r2SCAN+rVV10 predicts that barium magnesium arsenide (BaMg5As4) (P-3m1) has a unit-cell volume (Z = 1) of 237.9 Å³.
PBE+U predicts that calcium nickel osmium oxide (Ca2NiOsO6) (P2_1/c) has a volume of the unit cell of 233.8 Å³ and a number of atoms in the cell of 20.
r2SCAN gives zirconium molybdenum tungsten oxide (Zr2Mo3WO16) (P1) a volume of the unit cell of 287.4 Å³ and a number of atoms in the cell of 22.
LDA predicts that Zr2CO (R-3m) has a unit cell volume (hexagonal axes, 12 atoms) of 144.3 Å³.
r2SCAN gives Sr2FeRuO6 (Fm-3m) a unit cell volume of 482.4 Å³ and a number of formula units Z of 4.
MACE-MPA-0 (machine-learned potential) gives Np2Pt2In (P4/mbm) a unit cell volume (10 atoms) of 225.4 Å³.
PBEsol predicts that wurtzite cadmium sulfide has a cell volume (4 atoms) of 99.35 Å³.
optB86b-vdW gives Ge7RuF32 (I-43m) a volume of the conventional unit cell (80 atoms) of 1266 Å³.
PBEsol gives Hf2Pd (I4/mmm) a unit cell volume of 112.9 Å³ and a number of formula units Z of 2.
r2SCAN+rVV10 gives Cd14TiTe16 (P-421m) a cell volume of 2147 Å³, a number of formula units Z of 2 and a volume per atom of 34.63 Å³.
r2SCAN+D3(BJ)-ATM predicts that HfBC (P63/mmc) has a unit cell volume of 56.03 Å³, a number of formula units Z of 2 and a volume per atom of 9.338 Å³.
PBE+D3 gives lithium silver fluoride (LiAgF2) (R-3m) a volume of the conventional unit cell (hexagonal axes) of 147.8 Å³ and a number of formula units Z of 3.
r2SCAN gives FeRuPt6 (Pm-3m) a unit cell volume (32 atoms) of 475.2 Å³.
r2SCAN+rVV10 gives indium tin sulfide (In2Sn2S5) (P-3m1) a conventional cell volume of 221.7 Å³, a number of atoms in the cell of 9 and a volume per atom of 24.63 Å³.
HSE06 predicts that Sr2CdBi2 (Cmc21) has a unit cell volume (Z = 4) of 715.4 Å³ and a volume per atom of 35.77 Å³.
r2SCAN gives tin disulfide (SnS2) (I-42d) a volume of the unit cell (Z = 4) of 345.8 Å³.
r2SCAN gives barium strontium telluride (BaSr4Te5) (C2/m) a unit cell volume (20 atoms) of 778.9 Å³.
optB86b-vdW predicts that palladium sulfide (Pd2S3) (Pmmn) has a volume of the conventional unit cell (Z = 2) of 212.2 Å³ and a volume per atom of 21.22 Å³.
optB86b-vdW gives Sr2SSe (P4/mmm) a unit cell volume of 115.0 Å³ and a number of formula units Z of 1.
rigid-ion Morse (force field) predicts that Sr2ZrSnO6 (Fm-3m) has a conventional cell volume (40 atoms) of 556.5 Å³ and a volume per atom of 13.91 Å³.
r2SCAN+D3(BJ) gives arsenic monosulfide (AsS) (Fm-3m) a unit cell volume of 147.6 Å³ and a number of atoms in the cell of 8.
PBEsol gives CsKAu2 intermetallic (P4/mmm) a conventional cell volume of 132.1 Å³ and a number of formula units Z of 1.
EAM (force field) predicts that TiTaMo4 (P2/m) has a volume of the unit cell of 97.79 Å³ and a number of formula units Z of 1.
r2SCAN+D4 predicts that MoTe2O7 (Pmn21) has a volume of the conventional unit cell of 317.4 Å³ and a number of atoms in the cell of 20.